First-principles data

At the HSE06 hybrid DFT level, RhAuF6 (space group C2/m, No. 12) shows a calculated layer band gap of 0.82 eV. At the HSE06 hybrid DFT level, ordered Sn0.5Ge0.5S (space group P21/m, No. 11) shows a calculated layer band gap of 2.06 eV. At the HSE06 hybrid DFT level, CaSb2Te4 (space group R-3m, No. 166) shows a calculated layer band gap of 1.39 eV. At the HSE06 hybrid DFT level, TiLuO3I (space group C2/m, No. 12) shows a calculated layer band gap of 2.84 eV. According to HSE06 hybrid DFT, PtGeSe4 (space group C2/m, No. 12) has a calculated layer band gap of 1.40 eV. According to HSE06 hybrid DFT, AuS (space group C2/m) has a calculated layer band gap of 2.14 eV. At the r2SCAN+rVV10 level, NiSr4 (space group Cmce, No. 64) shows a calculated layer band gap of 0.00 eV. At the r2SCAN+rVV10 level, TaInI6 (space group C2/m, No. 12) shows a calculated layer band gap of 0.09 eV, a calculated layer least direct gap of 0.09 eV and a calculated layer band gap with spin-orbit coupling of 0.06 eV. According to r2SCAN+rVV10, BiSe2 (space group C2/m, No. 12) has a calculated layer band gap of 1.47 eV, a calculated layer least direct gap of 1.64 eV and a calculated layer band gap with spin-orbit coupling of 1.06 eV. According to r2SCAN+rVV10, Cd(NO3)(OH)·H2O (space group Pbca, No. 61) has a calculated layer band gap of 3.96 eV. According to HSE06 hybrid DFT, LuO2H2Br (space group P21/m, No. 11) has a calculated layer band gap of 4.63 eV.